Simulation summary

- fluorite-type CoSi2 (space group Fm-3m), +1% biaxial strain in the (110) plane: PBEsol+DMFT electronic heat capacity coefficient γ 2.658 mJ/(mol K²) [experimental value: unstrained CoSi2 (Fm-3m): Sommerfeld coefficient = 3.69 mJ/(mol K²) (low-temperature specific heat)]
- spinel CoCr2O4 (space group Fd-3m): r²SCAN+U vibrational entropy (50 K) 2.8 J/(mol K), vibrational entropy (100 K) 16.8 J/(mol K), vibrational entropy (200 K) 59.5 J/(mol K), vibrational entropy (298 K) 103.6 J/(mol K), vibrational entropy (600 K) 205.1 J/(mol K), vibrational entropy (1000 K) 289.1 J/(mol K) [experimental value: standard entropy = 29.1 cal/(mol K) (298 K)]
- VFe2Ge (space group I4/mmm): PBEsol+DMFT electronic heat capacity coefficient γ 27.456 mJ/(mol K²)
- Ba2AgIn3Ga4 (space group P-4m2): r2SCAN energy above hull 43 meV/atom, cohesive energy 3.00 eV/atom, states at Fermi level 0.33 per eV per atom, unenhanced Sommerfeld coefficient 7.8 mJ/(mol K²), density 6.55 g/cm³
- Pd2Al3 (space group I4/mmm): r2SCAN energy above hull 82 meV/atom, cohesive energy 4.52 eV/atom, states at Fermi level 0.23 per eV per atom, unenhanced Sommerfeld coefficient 2.70 mJ/(mol K²), density 6.71 g/cm³ [experimental value: Pd2Al3 (P-3m1): density = 6.132 g/cm³ (X-ray)]
- melt-quenched amorphous Al-Si-Y-O (cation ratio Al:Si:Y = 57:33:10): r²SCAN+rVV10 (remark: a learned potential made the glass) vibrational entropy at 300 K 1.73 k_B per atom, zero-point energy 93.1 meV/atom
- CoAg3Cu2 (space group C2/m), (100) surface, t_film = 8.2 Å: PBEsol+DMFT electronic heat capacity coefficient γ 29.814 mJ/(mol K²)
- LiRu2Si (space group Fm-3m): PBEsol+DMFT electronic heat capacity coefficient γ 10.544 mJ/(mol K²)